{"compound": "InAlTeO₆", "space_group": "P2, #3", "method": "DFT (r2SCAN)", "unit cell volume (18 atoms) [Å³]": 197.3}